DFT results

crystal  symmetry  method  result
MgLa2  Cmcm  SevenNet-l3i5 (machine-learned potential)  cell volume V 397.7 Å³; number of atoms in the cell 12
Ti6CO2  P-31m  r2SCAN  cell volume V 111.3 Å³; number of formula units Z 1; volume per atom 12.37 Å³